{"compound": "monoclinic Cd3Te2Se", "space_group": "Cc", "method": "HSE06 with spin–orbit coupling", "intrinsic thermopower at 900 K with a scattering rate proportional to the density of states [uV/K]": -688}
{"compound": "orthorhombic dicalcium stannide", "method": "r²SCAN with spin–orbit coupling", "remark": "The undoped crystal's own electrons and holes change the coefficient by 10 μV/K or more up to 10¹⁹ per cm³ at 600 K and up to 10²⁰ at 900 K, and the second set's often at heavier doping and lower temperature too. Those values, of which some even have their sign reversed, hang on the gap, and on giving electrons and holes the same relaxation time. r2SCAN usually makes a gap too narrow. HSE06 gives these bands a gap of 0.37 eV", "intrinsic thermopower at 300 K with a scattering rate proportional to the density of states [uV/K]": -188, "intrinsic thermopower at 600 K with a scattering rate proportional to the density of states [uV/K]": -16, "intrinsic thermopower at 900 K with a scattering rate proportional to the density of states [uV/K]": 24}
{"compound": "SmAlGe", "space_group": "I41md", "method": "r²SCAN with spin–orbit coupling", "remark": "The undoped crystal's own electrons and holes change the coefficient by 10 μV/K or more up to 10²⁰ per cm³ at 300 K, up to 10²⁰ at 600 K and up to 10²¹ at 900 K, and the second set's often at heavier doping and lower temperature too. Those values, of which some even have their sign reversed, hang on the overlap, and on giving electrons and holes the same relaxation time. r2SCAN can close a real gap. In the DFT code and without spin-orbit coupling, HSE06 gives these bands no gap", "intrinsic thermopower at 300 K with a scattering rate proportional to the density of states [uV/K]": 7, "intrinsic thermopower at 600 K with a scattering rate proportional to the density of states [uV/K]": 11, "intrinsic thermopower at 900 K with a scattering rate proportional to the density of states [uV/K]": 14}
{"compound": "monoclinic InTe2Se", "space_group": "P2_1/m", "method": "r²SCAN with spin–orbit coupling", "remark": "The undoped crystal's own electrons and holes change the coefficient by 10 μV/K or more up to 10²¹ per cm³ at 300 K, up to 10²¹ at 600 K and up to 10²¹ at 900 K, and the second set's often at heavier doping and lower temperature too. Those values, of which some even have their sign reversed, hang on the overlap, and on giving electrons and holes the same relaxation time. r2SCAN can close a real gap", "intrinsic thermopower at 300 K with a scattering rate proportional to the density of states [uV/K]": 0, "intrinsic thermopower at 600 K with a scattering rate proportional to the density of states [uV/K]": 0}
{"compound": "rock-salt yttrium antimonide", "method": "HSE06 with spin–orbit coupling", "intrinsic thermopower at 300 K with a scattering rate proportional to the density of states [uV/K]": -4, "intrinsic thermopower at 600 K with a scattering rate proportional to the density of states [uV/K]": -7, "intrinsic thermopower at 900 K with a scattering rate proportional to the density of states [uV/K]": -9}
{"compound": "Pb7SnTe8", "space_group": "Fm-3m", "method": "HSE06 with spin–orbit coupling", "intrinsic thermopower at 300 K with a scattering rate proportional to the density of states [uV/K]": 2, "intrinsic thermopower at 600 K with a scattering rate proportional to the density of states [uV/K]": -16, "intrinsic thermopower at 900 K with a scattering rate proportional to the density of states [uV/K]": -35}
{"compound": "La2Ag2O2TeSe", "space_group": "P4mm", "method": "r²SCAN with spin–orbit coupling", "intrinsic thermopower at 900 K with a scattering rate proportional to the density of states [uV/K]": -664}
{"compound": "TaRhSn", "space_group": "F-43m", "method": "HSE06 with spin–orbit coupling", "intrinsic thermopower at 900 K with a scattering rate proportional to the density of states [uV/K]": -760}
{"compound": "erlichmanite (osmium disulfide)", "method": "HSE06 with spin–orbit coupling", "intrinsic thermopower at 600 K with a scattering rate proportional to the density of states [uV/K]": -515, "intrinsic thermopower at 900 K with a scattering rate proportional to the density of states [uV/K]": -328}
{"compound": "In2TeSe2", "space_group": "C2/m", "method": "r²SCAN with spin–orbit coupling", "remark": "The undoped crystal's own electrons and holes change the coefficient by 10 μV/K or more up to 10¹⁸ per cm³ at 600 K and up to 10¹⁹ at 900 K, and the second set's often at heavier doping and lower temperature too. Those values, of which some even have their sign reversed, hang on the gap, and on giving electrons and holes the same relaxation time. r2SCAN usually makes a gap too narrow. HSE06 gives these bands a gap of 0.91 eV", "intrinsic thermopower at 600 K with a scattering rate proportional to the density of states [uV/K]": -433, "intrinsic thermopower at 900 K with a scattering rate proportional to the density of states [uV/K]": -228}
{"compound": "Sc3RhC4", "space_group": "C2/m", "method": "r²SCAN with spin–orbit coupling", "remark": "The undoped crystal's own electrons and holes change the coefficient by 10 μV/K or more up to 10²¹ per cm³ at 300 K, up to 10²¹ at 600 K and up to 10²¹ at 900 K, and the second set's often at heavier doping and lower temperature too. Those values hang on the overlap, and on giving electrons and holes the same relaxation time. r2SCAN can close a real gap", "intrinsic thermopower at 300 K with a scattering rate proportional to the density of states [uV/K]": -33, "intrinsic thermopower at 600 K with a scattering rate proportional to the density of states [uV/K]": -34, "intrinsic thermopower at 900 K with a scattering rate proportional to the density of states [uV/K]": -29}
{"compound": "trigonal CsCu3O2", "space_group": "P-3m1", "method": "r²SCAN with spin–orbit coupling", "intrinsic thermopower at 900 K with a scattering rate proportional to the density of states [uV/K]": -353}